Computed values

Q: What does r2SCAN+rVV10 give for barium oxide (P6_3/mmc)?
A: The maximum phonon frequency is 431 cm-1, the maximum ωLO(Γ) is 431 cm-1, the mean vibrational frequency is 178 cm-1, the Debye temperature from the mean phonon frequency is 342 K, the max. phononic bandgap width is 0 cm-1 and the zero-point energy is 33.2 meV atom⁻¹.
In the lab, BaO (Fm-3m) shows a Debye temperature of 320 K. In the lab, BaO (cubic, Fm-3m) shows a zone-centre LO phonon of 425 cm⁻¹.